Calculated properties

Formula; Functional; Remark; Result; measured
Mo2B(101) (I4/mcm) on top of W(100) (Im-3m), fit 3; r²SCAN+rVV10; -; "W_sep 6.60 J m-2; shortest distance across the interface 2.27 Å; ΔΦ (Mo2B relative to W) -0.423 eV"; -
NdCd(100) (Pm-3m) on top of InF3(11-20) (R-3c); r²SCAN+rVV10; this method failed a lab check: work of separation; W_sep 4.74 J m-2; -
ZrSi2(010) (Cmcm) on top of InSe(0001) (P63/mmc); r²SCAN+rVV10; this method failed a lab check: work of separation; W_sep 1.22 J m-2; -
Al(111) (Fm-3m) on top of Bi2Se3(0001) (R-3m); r²SCAN+rVV10; this method failed a lab check: work of separation; W_sep 0.50 J m-2; -
TaB2(10-11) (P6/mmm) on top of Ga2O3(0001) (R-3c); r²SCAN+rVV10; this method failed a lab check: work of separation; W_sep 1.24 J m-2; -
MgPdF6(01-12) (R-3) on top of ZrO2(001) (P42/nmc); r²SCAN+rVV10; -; "W_sep 0.96 J m-2; shortest distance across the interface 2.03 Å; interface dipole Δ 0.44 eV"; -
P4/mmm CoPt(001) on Pnma SrNbO3(010); r²SCAN+rVV10; -; "W_sep 2.70 J m-2; shortest distance across the interface 2.07 Å; ΔΦ (CoPt relative to SrNbO3) 2.79 eV"; -
P-3m1 CaZn2As2(0001) on P63mc InN(0001)A; r²SCAN+rVV10; -; "W_sep 2.02 J m-2; shortest distance across the interface 2.02 Å"; -
LiAlGe(110) (F-43m) on top of SrMg2Bi2(0001) (P-3m1); r²SCAN+rVV10; -; "W_sep 0.87 J m-2; shortest distance across the interface 2.61 Å; interface dipole Δ 0.26 eV"; -
IrO2(101) (P42/mnm) on top of MgB9N(10-11) (R-3m); r²SCAN+rVV10; this method failed a lab check: work of separation; W_sep 3.93 J m-2; -
MgI2(0001) (P-3m1) on top of Li2CeP2(0001) (P-3m1); r²SCAN+rVV10; -; "W_sep 0.272 J m-2; shortest distance across the interface 2.90 Å; interface dipole Δ -0.234 eV"; -
TiN(001)/BaO(110); r²SCAN+rVV10; this method failed a lab check: a work of adhesion's change between two substrates; "W_sep 1.14 J m-2; work of adhesion (capped at twice the metal surface energy) 1.14 J m-2; contact angle 111 degrees"; -
Cu(111)/baddeleyite-structured ZrO2(001); r²SCAN+rVV10; this method failed a lab check: a work of adhesion's change between two substrates; "W_sep 1.05 J m-2; work of adhesion (capped at twice the metal surface energy) 1.05 J m-2; contact angle 116 degrees"; Cu on ZrO2: work of adhesion = 0.65 J/m² (liquid metal)
Ru5Si3(100) (Pbam) on top of Na2Se(111) (Fm-3m); r²SCAN+rVV10; this method failed a lab check: work of separation; W_sep 0.938 J m-2; -
Cmc21 Ca3Ti2O7(100) on I41/a SrWO4(001); r²SCAN+rVV10; -; "W_sep 1.15 J m-2; shortest distance across the interface 2.29 Å; interface dipole Δ -1.47 eV"; -
HfN(100) (Fm-3m) on top of LaS(100) (Fm-3m); r²SCAN+rVV10; -; "W_sep 1.07 J m-2; shortest distance across the interface 2.70 Å; ΔΦ (HfN relative to LaS) 0.181 eV"; -